First-principles data

## SrWO4 [I-42m]
DFT-PBE results
theoretical density: 5.49 g/cm3
E$_{hull}$ (compound itself excluded from the hull): 83 meV/atom
atomisation energy per atom: 6.35 eV/atom
measured: SrWO4 (scheelite, I41/a): density 6.35 g/cm³ (calculated from X-ray cell)

## K2FeSe2 [Ibam]
DFT (r2SCAN) results
theoretical density: 3.35 g/cm3
E$_{hull}$ (compound itself excluded from the hull): 5 meV/atom
atomisation energy per atom: 3.34 eV/atom

## CaHg$_{2}$Al$_{2}$ [#139]
DFT (r2SCAN) results
theoretical density: 7.45 g/cm3
atomisation energy per atom: 2.36 eV/atom
density of states at the Fermi level: 0.34 per eV per atom

## TmPtSn [P-62m]
DFT (r2SCAN) results
theoretical density: 12.72 g/cm3
density of states at the Fermi level: 0.285 per eV per atom

## MgGaAl [#62]
DFT-PBE results
theoretical density: 3.55 g/cm3
E$_{hull}$ (compound itself excluded from the hull): 0 meV/atom
atomisation energy per atom: 2.62 eV/atom
density of states at the Fermi level: 0.31 per eV per atom

## LaNi$_{5}$As$_{3}$ [#63]
DFT (r2SCAN) results
theoretical density: 8.19 g/cm3
E$_{hull}$ (compound itself excluded from the hull): -31 meV/atom
atomisation energy per atom: 4.61 eV/atom
density of states at the Fermi level: 0.71 per eV per atom

## BaAl$_{2}$S$_{4}$ [#70]
DFT (r2SCAN) results
theoretical density: 2.97 g/cm3
E$_{hull}$ (compound itself excluded from the hull): -44 meV/atom
atomisation energy per atom: 4.74 eV/atom

## Be6Te4I3Br [I-42d]
r2SCAN+rVV10 results
theoretical density: 4.79 g/cm3
E$_{hull}$ (compound itself excluded from the hull): 17 meV/atom
atomisation energy per atom: 3.38 eV/atom

## LiVN$_{2}$ [#33]
DFT (r2SCAN) results
theoretical density: 3.18 g/cm3
atomisation energy per atom: 4.97 eV/atom

## ScTaO4 [I-4m2]
DFT (r2SCAN) results
theoretical density: 6.10 g/cm3
E$_{hull}$ (compound itself excluded from the hull): 31 meV/atom
atomisation energy per atom: 7.34 eV/atom

## LaBiNi$_{2}$O$_{6}$ [#7]
r2SCAN+U results
theoretical density: 7.78 g/cm3
E$_{hull}$ (compound itself excluded from the hull): 23 meV/atom

## Ca$_{3}$Cu$_{2}$O$_{4}$I$_{2}$ [#139]
r2SCAN+rVV10 results
theoretical density: 4.88 g/cm3
E$_{hull}$ (compound itself excluded from the hull): -10 meV/atom
atomisation energy per atom: 4.67 eV/atom

## ZrS$_{2}$ [#186]
r2SCAN+D4 results
theoretical density: 3.66 g/cm3
E$_{hull}$ (compound itself excluded from the hull): -54 meV/atom
measured: ZrS2 (hexagonal, P-3m1): density 3.82 g/cm³ (theoretical density)

## Ga(OH)$_{3}$·H$_{2}$O [#7], no spin
r2SCAN+rVV10 results
theoretical density: 3.47 g/cm3
atomisation energy per atom: 3.93 eV/atom

## SiBiPo$_{3}$ [#148]
r2SCAN+rVV10 results
theoretical density: 8.10 g/cm3
E$_{hull}$ (compound itself excluded from the hull): 14 meV/atom
atomisation energy per atom: 3.01 eV/atom

## LiIrO3 [C2/m]
DFT (r2SCAN) results
theoretical density: 7.35 g/cm3
atomisation energy per atom: 4.68 eV/atom

## Te$_{4}$O$_{9}$ [#148]
r2SCAN+rVV10 results
theoretical density: 5.98 g/cm3
E$_{hull}$ (compound itself excluded from the hull): -6 meV/atom
atomisation energy per atom: 3.84 eV/atom
measured: density 5.9 g/cm³ (single crystal)

## CsCuZn2Se3 [Ama2]
DFT-PBEsol results
theoretical density: 5.57 g/cm3

## Mg$_{5}$Ga$_{2}$Pb [#140]
DFT (r2SCAN) results
theoretical density: 4.41 g/cm3
E$_{hull}$ (compound itself excluded from the hull): 44 meV/atom
atomisation energy per atom: 2.25 eV/atom
density of states at the Fermi level: 0.28 per eV per atom

## Ti$_{3}$Co$_{4}$Ge$_{3}$ [#44], no spin
DFT (r2SCAN) results
theoretical density: 7.35 g/cm3
atomisation energy per atom: 4.98 eV/atom
density of states at the Fermi level: 0.173 per eV per atom

## GdIr4B [P6/mmm]
DFT (r2SCAN) results
theoretical density: 16.77 g/cm3
E$_{hull}$ (compound itself excluded from the hull): 67 meV/atom
atomisation energy per atom: 6.97 eV/atom
density of states at the Fermi level: 0.70 per eV per atom

## NaLuF4 [P4/mmm]
DFT (r2SCAN) results
theoretical density: 6.00 g/cm3
E$_{hull}$ (compound itself excluded from the hull): 20 meV/atom

## CaYCdIn [#216]
DFT-PBEsol results
theoretical density: 5.69 g/cm3
density of states at the Fermi level: 0.43 per eV per atom

## LaRh$_{2}$Ge$_{2}$ [#139]
DFT (r2SCAN) results
theoretical density: 8.711 g/cm3
average nearest-neighbour interatomic distance: 2.624 Å
lattice parameter a: 4.192 Å
unit-cell edge length c: 10.63 Å
average La-site bond length (16 nearest neighbors): 3.323 Å
measured: a = 4.184, c = 10.541 Å (CeAl2Ga2 type)